Task: estimate the PET-MAD-S 1.6 (machine-learned potential) result for A15 V3Ga (#223) (under biaxial strain of +3% in the (001) plane).
Answer: softest optical mode frequency at q = 0 (negative if unstable) 97.47 cm-1